When BeAlBO4 in I212121 is calculated with DFT-r2SCAN, the volume of the unit cell (28 atoms) is 220.1 Å³. When Sc3Cu2Hg in P4/mmm is calculated with DFT-HSE06, the cell volume (Z = 1) is 112.6 Å³.